Computed values

optPBE-vdW run on Zr3AlSe in Cmcm, No. 63 finished: unit cell volume = 436.6 Å³, number of formula units Z = 4
r²SCAN run on CuGaGe2O6 in R3, No. 146 finished: conventional cell volume (hexagonal axes) = 293.3 Å³, number of formula units Z = 3
r²SCAN run on Pt6ZnBi in P4/mmm, No. 123 finished: conventional cell volume (Z = 1) = 129.2 Å³
r²SCAN run on cubic CsGeI3 in Pm-3m finished: unit cell volume = 208.5 Å³, number of atoms in the cell = 5
GGA-PBEsol run on LaIr5 in P6/mmm, No. 191 finished: unit cell volume = 104.9 Å³, number of formula units Z = 1
DFT-LDA run on Ta3Hf2N5 in Amm2, No. 38 finished: unit cell volume (Z = 2) = 215.9 Å³
rVV10 run on C6H7NS3 in P21/m, No. 11 finished: cell volume (Z = 2) = 401.4 Å³, volume per atom = 11.80 Å³
GGA-PBEsol run on KTaO3 in Amm2 finished: volume of the conventional unit cell = 127.0 Å³, number of atoms in the cell = 10, volume per atom = 12.70 Å³
PET-MAD-S 1.6 (machine-learned potential) run on TaWCN in R3m, No. 160 finished: volume of the unit cell (hexagonal axes) = 129.1 Å³, number of formula units Z = 3
r²SCAN run on Mn4Co11Ge5 in R-3m finished: volume of the unit cell (hexagonal axes) = 691.2 Å³, number of atoms in the cell = 60, volume per atom = 11.52 Å³
r2SCAN0 run on Cs2CN2 in C2/m, No. 12 finished: unit cell volume (Z = 2) = 239.7 Å³, volume per atom = 23.97 Å³
r²SCAN run on ZrCoSn in P-62m, No. 189 finished: unit cell volume (Z = 3) = 158.7 Å³